Compound; Space group; Functional; Remark; Result
copper cobalt telluride CuCoTe₂; P3m1, no. 156; r2SCAN+rVV10; -; total magnetic moment 0.45 μB/formula unit
Fe-Co-Ni-Pt compound FeCoNi₃Pt₃; C2/m, no. 12; HSE06; another spin order may be lower; total spin moment 9.70 μB per formula unit
lithium magnesium germanide Li₂Mg₅Ge₃; P3m1, no. 156; r2SCAN; -; total spin moment per formula unit 0.00 μB
indium antimonide InSb; Pmma, no. 51; r2SCAN; -; magnetic moment per formula unit 0.00 μB